Calculated properties

At the r2SCAN+rVV10 level, the hexagonal MnPV (11-21) surface [P-62m, #189] shows a γ_surf of 1.95 J m⁻².
At the r2SCAN level, the rhombohedral Co3Ge3IrSn3Te6 (31-42) surface [R-3, #148] (spin-unpolarized) shows a γ_surf of 0.89 J m⁻².
At the r2SCAN level, the rhombohedral Al4InP3Sb2 (11-20) surface [R3m, #160] (4.1 Å thick layer) shows a γ_surf of 0.55 J m⁻².
At the r2SCAN level, the triclinic AsCdGePSn (010) surface [P1, #1] shows a γ_surf of 0.68 J m⁻².
According to r2SCAN, the orthorhombic Al8In8O32SnZn7 (001) surface [Fmm2, #42] (remark: may be polar) has a γ_surf of 1.25 J m⁻².
At the r2SCAN+rVV10 level, the (010) surface of InGa3Se5 [P1] shows a γ_surf of 0.47 J m⁻².
At the r2SCAN+rVV10 level, the (100) surface of Pb3YBiSe3 [Pm-3m] shows a γ_surf of 0.31 J m⁻².
According to HISS, the (10-10) surface of NaGeP [P63mc] (12.5 Å film) (remark: doubtful: it includes the strain energy of another functional's geometry) has a γ_surf of 0.95 J m⁻².
At the r2SCAN level, the (103) surface of TaMo7 [Immm] shows a γ_surf of 3.32 J m⁻².
At the r2SCAN level, the orthorhombic HgS3Sr2 (031) surface [Fdd2, #43] shows a γ_surf of 0.38 J m⁻².
At the r2SCAN+rVV10 level, the triclinic O12Y4Zr3 (01-2) surface [P-1, #2] shows a γ_surf of 1.17 J m⁻².
According to r2SCAN+rVV10, the (110) surface of Sc4IrIn3 [P4/mmm] has a γ_surf of 1.36 J m⁻².
At the r2SCAN level, the orthorhombic B2IrV2 (210) surface [Pnnm, #58] shows a γ_surf of 3.30 J m⁻².
According to r2SCAN, the tetragonal BaNi2P4 (101) surface [I4/mmm, #139] (terminated by a half-occupied layer of Ba over NiP) has a γ_surf of 0.88 J m⁻².
At the r2SCAN level, the tetragonal Bi4Pb3Pd3 (112) surface [P4/m, #83] shows a γ_surf of 0.45 J m⁻².
At the PET-MAD-S 1.6+D3(BJ) (machine-learned potential) level, the (001) surface of cubic titanium(IV) selenide (TiSe2) [Fd-3m, #227] (10.0 Å thick layer) shows a γ_surf of 0.65 J m⁻².